formula & space group & theory & lattice vibrational entropy at 50 K [J/(mol K)] & lattice vibrational entropy at 100 K [J/(mol K)] & lattice vibrational entropy at 200 K [J/(mol K)] & lattice vibrational entropy at 298 K [J/(mol K)] & lattice vibrational entropy at 600 K [J/(mol K)] & lattice vibrational entropy at 1000 K [J/(mol K)] & experimental value \\
\hline
hexagonal diamond silicon (Si) & No. 194 & DFT-r2SCAN & 0.7 & 3.8 & 11.7 & 18.8 & 34.1 & 46.3 & Si (diamond, Fd-3m): standard entropy 18.8 J/(mol K) (298 K) \\
Y3GaS6 & Cmc21 & DFT-r2SCAN & 24 & 86 & 205 & 292 & 457 & 583 & - \\
Sc3In3HfSe8 & R-3m & r²SCAN+rVV10 & 104 & 255 & 474 & 615 & 870 & 1060 & - \\
In$_{2}$Te$_{3}$ (indium(III) telluride) & No. 44 & r²SCAN+rVV10 & 54.5 & 113.0 & 189.5 & 237.5 & 323.5 & 387.0 & In2Te3 (F-43m): standard entropy 238.6 J/(mol K) (298 K) \\
melilite-type La$_{2}$Be$_{2}$GeO$_{7}$ & - & DFT-r2SCAN & 11 & 48 & 131 & 206 & 378 & 521 & - \\
Cd2SiO4 & Fddd & DFT-r2SCAN & 14.0 & 44.8 & 103.6 & 150.5 & 252.7 & 336.0 & - \\
K1 Se2 Sm1 & No. 166 & r²SCAN+rVV10 & 20.4 & 62.4 & 122.0 & 160.0 & 228.4 & 279.2 & - \\
Cr1 Se3 U1 & No. 62 & DFT-r2SCAN & 27.5 & 76.5 & 148.5 & 195.5 & 281.0 & 344.0 & - \\
Mg2 S8 Ti1 Y3 & No. 166 & DFT-r2SCAN & 31 & 111 & 274 & 395 & 626 & 802 & - \\
KNaEuNbO5 & P4/nmm & DFT-r2SCAN & 18.9 & 62.1 & 146.7 & 213.3 & 352.8 & 462.6 & - \\
As1 Ba2 Bi1 Zn1 & No. 11 & r²SCAN+rVV10 & 49.5 & 111.5 & 189.5 & 237.5 & 323.5 & 387.0 & - \\
MgSi23 & Pm-3n & DFT-r2SCAN & 26 & 115 & 322 & 499 & 874 & 1169 & - \\